With r²SCAN+U, we obtain for LiAl3Cr2O8 [Imm2] a unit cell volume (28 atoms) of 262.4 Å³.
Calculations on Ce7Ni3 [P63mc] with BLYP yield a volume of the unit cell of 527.0 Å³ and a number of atoms in the cell of 20.